bismuth selenoiodide [P6₃mc] / r2SCAN+D4 / reciprocal of the direction-averaged inverse hole effective mass: 1.172 mₑ
Pb₂GeSeTe₂ [Imm2] / r2SCAN (remark: doubtful) / reciprocal of the direction-averaged inverse hole effective mass: 0.172 mₑ
Sc₂InGa₂N₅ [P1̄], P1̄-ordered, unlike-pair fraction 56% / PBEsol (remark: doubtful) / reciprocal of the direction-averaged inverse hole effective mass: 0.834 mₑ
Sr4Zr3O10 [I4/mmm], +1% uniaxial strain along [100] / SCAN / reciprocal of the direction-averaged inverse hole effective mass: 1.403 mₑ